We ran r2SCAN on Ra2Sr2SiGe (P-4m2) and found that its formation energy is -0.41 eV per atom.

When delta-Ni2Si is calculated with MACE-MPA-0 (a learned potential that was trained on PBE), at its own relaxed structure and not DFT's, the formation energy is -0.56 eV per atom. Experimentally, Ni2Si (Pnma) has a formation enthalpy of -132 kJ/mol (anti-PbCl2 type, low-temperature form, 298 K).